Calculated properties

Compound & Symmetry & Theory & Result \\
\hline
FeLaP2 & P4/nmm, no. 129 & DFT-r2SCAN & La 5d projected DOS at the Fermi level (states/eV per La atom) 0.46; La 4f projected DOS at the Fermi level (states/eV per La atom) 0.097; Fe 3d projected DOS at the Fermi level (states/eV per Fe atom) 0.76; P 3p projected DOS at the Fermi level (states/eV per P atom) 0.16 \\
VNi2S4 & Imma, no. 74 & DFT-r2SCAN & Ni 3d projected DOS at the Fermi level (states/eV per Ni atom) 0.35; V 3d projected DOS at the Fermi level (states/eV per V atom) 0.59; S 3p projected DOS at the Fermi level (states/eV per S atom) 0.18 \\
AlMn6CaGe5 & Cm, no. 8 & DFT-r2SCAN & Ca 3d projected DOS at the Fermi level (states/eV per Ca atom) 0.22; Mn 3d projected DOS at the Fermi level (states/eV per Mn atom) 0.52; Al 3p projected DOS at the Fermi level (states/eV per Al atom) 0.24; Ge 4s projected DOS at the Fermi level (states/eV per Ge atom) 0.020; Ge 4p projected DOS at the Fermi level (states/eV per Ge atom) 0.22 \\
InBa8Ge2 & C2/m, no. 12 & DFT-r2SCAN & Ba 5d projected DOS at the Fermi level (states/eV per Ba atom) 0.32; In 5s projected DOS at the Fermi level (states/eV per In atom) 0.014; In 5p projected DOS at the Fermi level (states/eV per In atom) 0.30; Ge 4s projected DOS at the Fermi level (states/eV per Ge atom) 0.015; Ge 4p projected DOS at the Fermi level (states/eV per Ge atom) 0.073 \\
SnAg2Ba & R-3m, no. 166 & DFT-r2SCAN & Ba 5d projected DOS at the Fermi level (states/eV per Ba atom) 0.48; Ag 4d projected DOS at the Fermi level (states/eV per Ag atom) 0.034; Sn 5s projected DOS at the Fermi level (states/eV per Sn atom) 0.039; Sn 5p projected DOS at the Fermi level (states/eV per Sn atom) 0.31 \\
In3Pt12Mn & P4/mmm, no. 123 & DFT-r2SCAN & Mn 3d projected DOS at the Fermi level (states/eV per Mn atom) 0.37; Pt 5d projected DOS at the Fermi level (states/eV per Pt atom) 0.93; In 5s projected DOS at the Fermi level (states/eV per In atom) 0.17; In 5p projected DOS at the Fermi level (states/eV per In atom) 0.11 \\
Bi4Pd3CaSr2 & P-4m2, no. 115 & r2SCAN+rVV10 & Sr 4d projected DOS at the Fermi level (states/eV per Sr atom) 0.24; Ca 3d projected DOS at the Fermi level (states/eV per Ca atom) 0.35; Pd 4d projected DOS at the Fermi level (states/eV per Pd atom) 0.45; Bi 6s projected DOS at the Fermi level (states/eV per Bi atom) 0.039; Bi 6p projected DOS at the Fermi level (states/eV per Bi atom) 0.60 \\
Ir2FeY2 & Immm, no. 71 & DFT-r2SCAN & Y 4d projected DOS at the Fermi level (states/eV per Y atom) 0.56; Fe 3d projected DOS at the Fermi level (states/eV per Fe atom) 0.57; Ir 5d projected DOS at the Fermi level (states/eV per Ir atom) 0.31 \\
Bi3Au2Pd4 & C2/m, no. 12 & DFT-r2SCAN & Pd 4d projected DOS at the Fermi level (states/eV per Pd atom) 0.18; Au 5d projected DOS at the Fermi level (states/eV per Au atom) 0.062; Bi 6s projected DOS at the Fermi level (states/eV per Bi atom) 0.042; Bi 6p projected DOS at the Fermi level (states/eV per Bi atom) 0.37 \\
ZnCo & P4/nmm, no. 129 & DFT-r2SCAN & Co 3d projected DOS at the Fermi level (states/eV per Co atom) 0.92; Zn 3d projected DOS at the Fermi level (states/eV per Zn atom) 0.010 \\
Zn4Rh3 & R-3, no. 148 & DFT-r2SCAN & Rh 4d projected DOS at the Fermi level (states/eV per Rh atom) 0.63; Zn 3d projected DOS at the Fermi level (states/eV per Zn atom) 0.014 \\
Pt3MgSi & Cm, no. 8 & DFT-r2SCAN & Pt 5d projected DOS at the Fermi level (states/eV per Pt atom) 0.19; Si 3p projected DOS at the Fermi level (states/eV per Si atom) 0.27 \\